Calculated properties

## Na<sub>2</sub>SiO<sub>3</sub> in No. 36
HSE06 results
unit-cell volume (Z = 4): 308.9 Å³

## LiCrF4 in Cmmm
r2SCAN+U results
unit-cell volume (Z = 2): 126.8 Å³

## orthorhombic ScCsI4 in Cmmm
PBEsol results
unit-cell volume (Z = 2): 582.7 Å³
volume per atom: 48.56 Å³

## α-VIr in Cmmm
MS0 results
unit-cell volume (Z = 4): 106.9 Å³

## CaIn<sub>2</sub>Sb in No. 12
PET-OMat-S (machine-learned potential) results
unit-cell volume: 221.3 Å³
number of formula units Z: 2

## Hf2CS MAX phase in P63/mmc
BEEF-vdW results
unit-cell volume (Z = 2): 119.6 Å³

## SrPI in No. 107
MACE-MPA-0 (machine-learned potential) results
unit-cell volume (6 atoms): 200.9 Å³

## Tl<sub>2</sub>HfF<sub>6</sub> in No. 164
r2SCAN results
unit-cell volume: 155.0 Å³
number of formula units Z: 1

## eta-AuSn<sub>4</sub> in No. 68
LAK results
unit-cell volume (Z = 4): 561.8 Å³

## ZrNbN<sub>2</sub> in No. 123
LDA results
unit-cell volume: 43.85 Å³
number of formula units Z: 1

## TiCu<sub>2</sub>Al in No. 123
PBEsol results
unit-cell volume: 53.98 Å³
number of atoms in the cell: 4

## Cs<sub>3</sub>Cu<sub>3</sub>As<sub>2</sub> in No. 166
r2SCAN+rVV10 results
unit-cell volume (hexagonal axes, Z = 3): 706.3 Å³

## SnCSi<sub>2</sub>O<sub>8</sub> in No. 47
PBE results
unit-cell volume: 104.0 Å³
number of atoms in the cell: 12

## CsCP in No. 160
r2SCAN results
unit-cell volume (hexagonal axes): 374.4 Å³
number of atoms in the cell: 9

## Co<sub>3</sub>Ni in No. 194
PBEsol results
unit-cell volume: 82.96 Å³
number of formula units Z: 2
volume per atom: 10.37 Å³

## Ni2Ga2Si in P3m1
r2SCAN results
unit-cell volume (5 atoms): 65.60 Å³

## Al4BNP4 in R3m
HISS results
unit-cell volume (hexagonal axes): 489.2 Å³
number of atoms in the cell: 30
volume per atom: 16.31 Å³

## Mg4Ag5AuInHg in P2/m
r2SCAN results
unit-cell volume (12 atoms): 220.6 Å³

## monoclinic MgMn3SeSTe2 in No. 8
PBEsol results
unit-cell volume (16 atoms): 430.4 Å³

## Cd2HgZnSe4 in Cm
PBEsol results
unit-cell volume: 799.9 Å³
number of formula units Z: 4
volume per atom: 25.00 Å³

## Mg<sub>3</sub>Sc<sub>2</sub>Ru in No. 123
r2SCAN results
unit-cell volume (Z = 1): 125.6 Å³
volume per atom: 20.94 Å³

## Si<sub>7</sub>Ge in No. 215
PBEsol results
unit-cell volume: 163.3 Å³
number of atoms in the cell: 8

## Zr<sub>6</sub>In<sub>4</sub>AlGa in No. 139
r2SCAN results
unit-cell volume: 502.5 Å³
number of formula units Z: 2

## Li<sub>2</sub>MgSe<sub>2</sub> in No. 137
r2SCAN+rVV10 results
unit-cell volume (Z = 2): 210.3 Å³
volume per atom: 21.03 Å³